Computed values

C13H8Cl4N2 (P-1, no. 2) was studied in r²SCAN+rVV10 shifted to the HSE06 gap, where its refractive index at 589 nm (at 27° from b) equals 1.68, its refractive index at 589 nm (at 46° from a) equals 1.87 and its refractive index at 589 nm (at 46° from c) equals 2.15.
Mn5Ir4 (I4/mmm) (at 12 GPa) was studied in vdW-DF-cx (remark: not the ground state), where its magnetic moment equals 0.1 μB/atom.